## Li$_4$BaAs$_2$ in R$\bar{3}$m, No. 166
SevenNet-l3i5 (machine-learned potential) results
cell volume (hexagonal axes, 21 atoms): 436.1 Å³